Calculated properties

According to r2SCAN meta-GGA, the SrS<sub>2</sub>O<sub>6</sub> (11-20) surface (space group R-3m) (remark: perhaps lowered by a distortion) has a specific surface energy of 0.1 J/m2.
At the r2SCAN with spin–orbit coupling level, p-type carriers in VZnAsO<sub>6</sub> (space group P-31c) shows a thermopower S with 1e+18 carriers/cm³ at 300 K of 749 uV/K, a thermopower S with 1e+19 carriers/cm³ at 300 K of 550 uV/K, a thermopower S with 1e+20 carriers/cm³ at 300 K of 352 uV/K and a thermopower S with 1e+21 carriers/cm³ at 300 K of 155 uV/K.
According to rev-vdW-DF2, Al<sub>2</sub>CaTe<sub>4</sub> (space group I422) (remark: doubtful) has an orientationally averaged effective hole mass (harmonic average) of 0.478 m₀.
According to r2SCAN meta-GGA, the (100) surface of D022 NbAl3 (space group I4/mmm) (7.6 Å film) has a WF of 4.4 eV.
According to r2SCAN+rVV10, HfSc<sub>2</sub>Cs<sub>2</sub>Te<sub>6</sub> (space group C2/m) has a V<sub>zz</sub>(Cs) of -10.3 ×10²¹ V/m², a (V<sub>xx</sub> − V<sub>yy</sub>)/V<sub>zz</sub> at the Cs site of 0.04, a modulus of the cesium nuclear quadrupole coupling e²Qq/h of 0.850 MHz, a highest nuclear quadrupole resonance frequency of cesium of 0.182 MHz, a V<sub>zz</sub>(Sc) of -0.66 ×10²¹ V/m² and a (V<sub>xx</sub> − V<sub>yy</sub>)/V<sub>zz</sub> at the Sc site of 0.08.
According to r2SCAN meta-GGA, beta-Cu<sub>2</sub>P<sub>2</sub>O<sub>7</sub> (space group C2/m) has a spacing between the uppermost valence band and the next one of like spin of 0.16 eV.
According to r2SCAN with HSE06 band edges, a crystalline IrNb electrode on zirconia (remark: a learned potential made the glass; doubtful) has a barrier height Φ<sub>Bp</sub> of 3.73 eV.
According to r2SCAN+rVV10, non-crystalline As<sub>50</sub>Se<sub>33</sub>Ga<sub>17</sub> (remark: a learned potential made the glass; its conductivities tend to be high) has a Cahill–Pohl κ<sub>min</sub> at 300 K of 0.37 W/m·K, a glass-limit thermal conductivity from Cahill's formula for T ≫ Θ<sub>D</sub> of 0.38 W/m·K, a longitudinal speed of sound of 2.87 km/s and a transverse sound velocity v<sub>t</sub> of 1.61 km/s.
At the r2SCAN+U level, FeNiZnLaO<sub>6</sub> (space group Cm) shows a resistivity × MFP, worst axis of 540 ×10⁻¹⁶ Ω m² and a spin polarisation of the current of 100 %.
According to GW (G0W0 from PBE), In<sub>2</sub>SeS (space group P-6m2) has a calculated smallest direct gap of 1.212 eV.
At the r2SCAN meta-GGA level, CaIn2S4 (space group Cccm) shows a K/μ of 2.01, a longitudinal speed of sound of 4.17 km/s, a transverse speed of sound of 2.28 km/s, a Debye sound velocity v<sub>D</sub> of 2.54 km/s, a Debye temperature of 260 K and a κ<sub>L</sub>,min of 0.58 W/m·K.
At the r2SCAN meta-GGA level, In₂KPb₂Rb (space group P4mm, #99) shows a real permittivity ε′ at 633 nm of 5.6 and an imaginary part of the dielectric function at 633 nm of 11.
At the r2SCAN meta-GGA level, ZnRuY<sub>2</sub>C (space group P4/mmm) shows a shear elastic modulus of 66.7 GPa, an E of 168 GPa, a Poisson's ratio ν of 0.26, a density of 6.24 g/cm3, a B of 112 GPa and a universal anisotropy index A^U of 1.6.
At the r2SCAN meta-GGA level, the PdTa<sub>3</sub> (010) surface (space group Cmmm) (11.0 Å thick film) shows a WF of 4.5 eV.
At the r2SCAN meta-GGA level, Rh<sub>2</sub>MnSr<sub>2</sub> (space group Immm) shows an average atomic basin volume of strontium from Bader analysis of 19.6 Å3, an average atomic basin volume of manganese from Bader analysis of 19.3 Å3 and an average atomic basin volume of rhodium from Bader analysis of 28.5 Å3.
At the r2SCAN meta-GGA level, TaBaO<sub>3</sub> (space group Pm-3m) shows a formation energy per atom of -3.1 eV per atom.
At the r2SCAN+rVV10 level, HgRb<sub>2</sub>I<sub>4</sub> (space group P2<sub>1</sub>/m) shows a nearest-neighbour Hg–I distance of 2.80 Å and a nearest-neighbour Rb–I distance of 3.65 Å.
According to HSE06 hybrid DFT, the (Ga<sub>Mg</sub> + Sc<sub>Mg</sub>) complex in MgO has a binding energy of the complex ((Ga<sub>Mg</sub>-Sc<sub>Mg</sub>)<sup>••</sup> formed from Ga<sub>Mg</sub><sup>•</sup> + Sc<sub>Mg</sub><sup>•</sup>, energy released on pairing) of -0.48 eV, a binding energy of the complex ((Ga<sub>Mg</sub>-Sc<sub>Mg</sub>)<sup>×</sup> formed from Ga<sub>Mg</sub>′ + Sc<sub>Mg</sub><sup>•</sup>, energy released on pairing) of 0.62 eV and a binding energy of the complex ((Ga<sub>Mg</sub>-Sc<sub>Mg</sub>)′ formed from Ga<sub>Mg</sub>′ + Sc<sub>Mg</sub><sup>×</sup>, energy released on pairing) of 0.46 eV.
According to r2SCAN meta-GGA, ZnAuCuGeS<sub>4</sub> (space group I-4) has a calculated smallest direct gap of 0.695 eV.
At the r2SCAN meta-GGA level, Ru<sub>3</sub>Mn (space group P6<sub>3</sub>/mmc) shows a bulk modulus K of 235 GPa.
According to r2SCAN meta-GGA, InTi<sub>7</sub>N<sub>2</sub> (space group Fm-3m) has a near-Fermi-level density of states (DOS, window half-width ≈ 0.2 eV) of 1.039 states/eV per atom, a Voigt–Reuss–Hill shear modulus of 67.20 GPa, an E<sub>VRH</sub> of 177.9 GPa, a single-crystal elastic constant C11 of 253.9 GPa, a single-crystal elastic constant C12 of 125.7 GPa and a single-crystal elastic constant C44 of 69.35 GPa.
According to r2SCAN meta-GGA, Ga<sub>2</sub>Co<sub>2</sub>Sr (space group I4/mmm) has a formation energy per atom of -0.2 eV per atom.
According to r2SCAN with spin–orbit coupling, LaSnSbO₆ (space group P312, no. 149) has a SOC-induced valence-band spin splitting of 17 meV and a conduction-electron spin splitting of 0.00 meV.
At the r2SCAN+rVV10 with HSE06 band edges level, P-6m2 LiPd(0001) on P-3m1 Ge2Sb2Te5(0001) (remark: this method failed a lab check: a barrier's change between two metals on one substrate) shows a barrier height Φ<sub>Bn</sub> of 0.28 eV and a barrier height Φ<sub>Bp</sub> of 0.05 eV.